First-principles data

Q: What does DD-r2SCANH with spin-orbit coupling give for BaP₂N₄ in Ima2, #46?
A: The excess of the least direct gap over the band gap by DD-r2SCANH is 0.00 eV.